Computed values

PBEsol+DMFT at 600 K gives YMnFeO4 [C2/m] (double counting: following, kelvin: 600) a magnetic-ion contribution to the states at the poorer edge of the DMFT gap (0 if there is no gap or a wide band sets it) of 28 %.

r2SCAN meta-GGA gives CaPbS2 [P4/mmm] an electron DOS mass of 0.35 mₑ, an effective electron mass mn* in the direction of lowest mass of 0.13 mₑ, an electron effective mass in the heaviest direction of 0.69 mₑ, a CB to CB+1 separation ΔE at the CBM k-point of 0.44 eV, a hole DOS mass of 0.21 mₑ and a smallest principal effective mass of holes of 0.13 mₑ.

r²SCAN+rVV10 predicts that NH3F [R-3m] has a formation energy of -0.89 eV per atom.

SevenNet-0 (machine-learned potential) predicts that fluorite-type PtGa2 [Fm-3m] has a formation energy of -0.59 eV per atom.

GGA-PBEsol predicts that L12 Ni3Ge [Pm-3m] (ε_[111] = +1.6%, uniaxial) has an average Fermi velocity of 1.626 10⁵ m/s, a directionally averaged bare plasma frequency of 1.743 eV, a bare in-plane plasma frequency ωp,ab of 1.757 eV, a Drude ħω_p (c-axis component) of 1.713 eV, a directionally averaged resistivity–mean free path product of 26.03 10⁻¹⁶ Ω m² and a basal-plane ρλ of 25.46 10⁻¹⁶ Ω m².

r²SCAN+U gives Ac3BiFe4O12 [Pm] a theoretical density of 8.54 g cm⁻³ and an energy relative to the most stable decomposition products of 9 meV atom⁻¹.

r2SCAN meta-GGA gives Sr2Bi2O3Se2 [C2] a magnetic moment of 0.00 μB per atom.

BLYP gives A15 Mo3Ge an atomic volume of 16.0 A^3/atom.